When Ti3Sn (#221) is calculated with PBE, the unit-cell volume is 72.19 Å³ and the number of atoms in the cell is 4.
When CaZrSb (P4/nmm) is calculated with r2SCAN, the unit-cell volume (Z = 2) is 160.6 Å³.
We ran r2SCAN on AcVO4 (#141) and found that its cell volume (Z = 4) is 392.2 Å³ and its volume per atom is 16.34 Å³.
When Sr7ZnSn8O24 (#115) is calculated with r2SCANh, the volume of the unit cell is 515.2 Å³ and the number of formula units Z is 1.
When AlInB2PAs3 (#8) is calculated with PBEsol, the unit cell volume is 292.1 Å³ and the number of atoms in the cell is 16.
We ran MS1 on MgCd3Te3Se (#6) and found that its unit-cell volume is 266.8 Å³ and its number of formula units Z is 1.
When ordered Cd0.2Hg0.6Zn0.2S0.2Te0.8 (#8) is calculated with Stillinger-Weber (force field), the cell volume V is 612.4 Å³, the number of atoms in the cell is 20 and the volume per atom is 30.62 Å³.
We ran r2SCAN on PdAsSe (P213) and found that its conventional cell volume is 231.7 Å³ and its number of atoms in the cell is 12.
We ran r2SCAN on K2PoO3 (#173) and found that its unit-cell volume (12 atoms) is 241.3 Å³.
When CoIn24Si23O72 (#149) is calculated with r2SCAN, the cell volume V is 1604 Å³ and the number of formula units Z is 1.
We ran PET-OMat-S (machine-learned potential) on Cu2InAlSe4 (#82) and found that its unit-cell volume is 379.4 Å³, its number of formula units Z is 2 and its volume per atom is 23.71 Å³.
When ordered NaTa0.5Nb0.5O3 (#83) is calculated with MACE-MPA-0 (machine-learned potential), the cell volume is 123.8 Å³, the number of atoms in the cell is 10 and the volume per atom is 12.38 Å³.